Computed values

[DFT-HSE06] HfS3 (space group P21/m), Bi substituting for Hf, 1 in 8 (remark: doubtful: the k-points may have missed a band edge, or a crossing of bands): computed gap between the highest occupied and lowest unoccupied levels = 0.223 eV